Simulation summary

formula; space group; method; remark; result
LiCd2GaTe4; I-42m; PET-OMat-S+D3(BJ) (machine-learned potential); -; "cell volume 508.7 Å³; number of formula units Z 2"
PdIn; Pm-3m; SOGGA; -; "cell volume 33.85 Å³; number of atoms in the cell 2; volume per atom 16.93 Å³"
Ti3MoAlCo; Amm2; PET-OMat-S (machine-learned potential); -; cell volume (24 atoms) 362.9 Å³
MnCdC2O6; R-3; PET-OMat-S (machine-learned potential); -; cell volume (hexagonal axes, Z = 3) 341.7 Å³
ScBN2; P-6m2; DFT (LDA); -; cell volume (Z = 1) 41.63 Å³
Ba6MgIn3; P21/m; DFT (r2SCAN); -; "cell volume 843.8 Å³; number of atoms in the cell 20"
BaPdAs; P-6m2; DFT (r2SCAN); -; "cell volume 78.66 Å³; number of atoms in the cell 3"
ZnGa2SnN4; I-4; HISS; -; cell volume (Z = 2) 193.6 Å³
Ag2Mo2O7; P-1; RPBE; it relaxed far from the starting structure; "cell volume 549.8 Å³; number of atoms in the cell 22; volume per atom 24.99 Å³"
Sr2Ca2MgIn3; R3m; DFT-PBEsol; -; "cell volume (hexagonal axes) 722.5 Å³; number of atoms in the cell 24; volume per atom 30.10 Å³"
Nb3N2; Immm; DFT (r2SCAN); -; "cell volume 123.7 Å³; number of atoms in the cell 10; volume per atom 12.37 Å³"
TaTiSi2; Cmmm; BLYP; -; "cell volume 130.2 Å³; number of atoms in the cell 8; volume per atom 16.27 Å³"
IrCuGe2; Pnnm; PET-OMat-S (machine-learned potential); -; cell volume (8 atoms) 130.1 Å³
V4N; Pm-3m; PET-MAD-S 1.6 (machine-learned potential); -; cell volume (Z = 1) 59.79 Å³
Sb2SSe2; C2/m; rVV10; -; "cell volume 271.3 Å³; number of formula units Z 2"
TiAu2; I4/mmm; DFT (r2SCAN); -; "cell volume 101.2 Å³; number of formula units Z 2"
Sr2TiPbO6; Fm-3m; DFT-PBEsol; -; "cell volume 534.4 Å³; number of formula units Z 4"
Hf3ZrS8; P-4m2; DFT-PBE; -; "cell volume 246.4 Å³; number of formula units Z 1"
Co2CuAl2; P3m1; DFT-PBE; -; cell volume (Z = 1) 66.57 Å³
Rb2Sb4S7; P-1; HSE06+D3; -; cell volume (Z = 2) 743.3 Å³
MgZnCl4; P2/m; PET-MAD-S 1.6+D3(BJ) (machine-learned potential); -; "cell volume 128.1 Å³; number of formula units Z 1; volume per atom 21.35 Å³"
BaPtTe6; P-1; DFT (r2SCAN); -; "cell volume 344.5 Å³; number of atoms in the cell 8"
BaSrO2; R-3m; hybrid DFT (HSE06); -; "cell volume (hexagonal axes) 448.8 Å³; number of atoms in the cell 24"
CaCuSb; P63/mmc; vdW-DF-cx; -; "cell volume 136.4 Å³; number of atoms in the cell 6"
Sn2Mg2SeTe3; R-3m; DFT-PBEsol; -; cell volume (hexagonal axes, 24 atoms) 652.7 Å³
ScFe4Co3; P4/mmm; DFT (r2SCAN); -; "cell volume 101.4 Å³; number of formula units Z 1"
GaAlSb2; R3m; DFT-PBEsol; -; "cell volume (hexagonal axes) 357.7 Å³; number of formula units Z 3"
Sr2Cu2GaGe3; Amm2; DFT (r2SCAN); -; "cell volume 331.9 Å³; number of atoms in the cell 16"
CaMgAl; Imma; OFR2; -; "cell volume 284.6 Å³; number of atoms in the cell 12; volume per atom 23.71 Å³"
ZrPtCuAl; F-43m; SOGGA11; -; cell volume (16 atoms) 259.9 Å³
BiCoS; P213; r2SCAN+rVV10; -; "cell volume 208.6 Å³; number of atoms in the cell 12"
Ti2SnSi3O12; P1; DFT-PBEsol; -; "cell volume 278.4 Å³; number of atoms in the cell 18; volume per atom 15.47 Å³"